HfPd2Ga in Fm-3m, #225 / GGA-PBEsol / lowest zone-center optical phonon frequency (negative if imaginary) 87.08 1/cm
LaTeI in P21/c / HSE / calculated Eg (direct) 2.42 eV
CuSiBO4 in I-4 / r²SCAN / maximum eigenvalue of the hole effective-mass tensor 14.15 m0 / vertical energy spacing from the valence band edge to the next band below 0.58 eV / smallest direct gap between the first and second conduction bands near the band edge 3.18 eV / minimum VB1–VB2 splitting over states near the VBM 0.42 eV
Hf4CN3 in Pm-3m, #221, with the lattice vectors of Ti4CN3 / GGA-PBE / DOS within ~0.2 eV of EF 0.220 states/eV per atom